At the r2SCAN meta-GGA level, PdSrAs2 (space group Cmcm) shows a permittivity at 633 nm (ε1) of -4.0 and a permittivity at 633 nm (ε2) of 9.3.
According to r2SCAN meta-GGA, ScMg2CBi (space group P4/mmm) has a permittivity at 633 nm (ε1) of 14 and a permittivity at 633 nm (ε2) of 22.
According to r2SCAN meta-GGA, GaNi6As (space group P4/mmm) has a permittivity at 633 nm (ε1) of -16 and a permittivity at 633 nm (ε2) of 29.
At the r2SCAN meta-GGA level, Ga2ZnPt4Sc (space group P4/mmm) shows a permittivity at 633 nm (ε1) of -0.83 and a permittivity at 633 nm (ε2) of 15.
At the r2SCAN meta-GGA level, Pt2BaGe2 (space group C2/m) shows a permittivity at 633 nm (ε1) of 4.7 and a permittivity at 633 nm (ε2) of 19.
At the r2SCAN meta-GGA level, Mg2AgIn2 (space group Amm2) shows a permittivity at 633 nm (ε1) of -27 and a permittivity at 633 nm (ε2) of 26.
According to r2SCAN meta-GGA, Ti3GeC (space group Cmcm) has a permittivity at 633 nm (ε1) of 4.3 and a permittivity at 633 nm (ε2) of 17.
At the r2SCAN meta-GGA level, Mn2TiGa (space group P4/mmm) shows a permittivity at 633 nm (ε1) of 1.4 and a permittivity at 633 nm (ε2) of 23.
At the r2SCAN meta-GGA level, TlCu2MnS4 (space group I-42m) shows a permittivity at 633 nm (ε1) of 5.7 and a permittivity at 633 nm (ε2) of 4.8.
According to r2SCAN meta-GGA, RuNiMg2As2 (space group Ibam) has a permittivity at 633 nm (ε1) of 4.0 and a permittivity at 633 nm (ε2) of 9.2.
According to r2SCAN meta-GGA, LaPtIn (space group P-62m) has a permittivity at 633 nm (ε1) of -1.1 and a permittivity at 633 nm (ε2) of 19.
At the r2SCAN meta-GGA level, RhBaSi2 (space group Cmcm) shows a permittivity at 633 nm (ε1) of -0.74 and a permittivity at 633 nm (ε2) of 9.3.
At the r2SCAN meta-GGA level, Ir3SmB2 (space group P6/mmm) shows a permittivity at 633 nm (ε1) of 9.7 and a permittivity at 633 nm (ε2) of 21.
At the r2SCAN meta-GGA level, ZnIr3Y2Ge4 (space group P-4m2) shows a permittivity at 633 nm (ε1) of -5.0 and a permittivity at 633 nm (ε2) of 12.
At the r2SCAN meta-GGA level, Cu10HfCa (space group Pmmm) shows a permittivity at 633 nm (ε1) of -9.7 and a permittivity at 633 nm (ε2) of 12.
According to r2SCAN meta-GGA, Zn3CuY2 (space group Pmm2) has a permittivity at 633 nm (ε1) of -9.9 and a permittivity at 633 nm (ε2) of 9.8.
At the r2SCAN meta-GGA level, GaAu8Cu2 (space group C2/m) shows a permittivity at 633 nm (ε1) of -12 and a permittivity at 633 nm (ε2) of 8.3.
At the r2SCAN meta-GGA level, Al5PdLa (space group P4/mmm) shows a permittivity at 633 nm (ε1) of 2.5 and a permittivity at 633 nm (ε2) of 23.
At the r2SCAN meta-GGA level, Ga8NiSc2 (space group P4/mmm) shows a permittivity at 633 nm (ε1) of -0.04 and a permittivity at 633 nm (ε2) of 32.
According to r2SCAN meta-GGA, In3CuCa4 (space group P4/mmm) has a permittivity at 633 nm (ε1) of -7.9 and a permittivity at 633 nm (ε2) of 9.0.
At the r2SCAN meta-GGA level, Ag4Mg4Sr3 (space group Immm) shows a permittivity at 633 nm (ε1) of -12 and a permittivity at 633 nm (ε2) of 8.1.
At the r2SCAN meta-GGA level, FeY2B6 (space group Pbam) shows a permittivity at 633 nm (ε1) of 8.5 and a permittivity at 633 nm (ε2) of 18.
According to r2SCAN meta-GGA, La2Ag3Au (space group Pmm2) has a permittivity at 633 nm (ε1) of -7.8 and a permittivity at 633 nm (ε2) of 8.0.
At the r2SCAN meta-GGA level, Mg4PdZn (space group I422) shows a permittivity at 633 nm (ε1) of -23 and a permittivity at 633 nm (ε2) of 13.